PET-OMAD-S (machine-learned potential) predicts that Sc4Zr (I4/m) has a volume of the conventional unit cell (Z = 2) of 230.3 Å³.
revTPSS predicts that MgHfRhGa (#216) has a volume of the conventional unit cell of 263.4 Å³ and a number of atoms in the cell of 16.
DFT (r2SCAN) gives CsCu2I3 (#63) a volume of the conventional unit cell (Z = 4) of 876.7 Å³ and a volume per atom of 36.53 Å³.
r2SCAN+D3(BJ) gives Cu7Al6 (R-3m) a volume of the conventional unit cell (hexagonal axes, Z = 3) of 504.4 Å³ and a volume per atom of 12.93 Å³.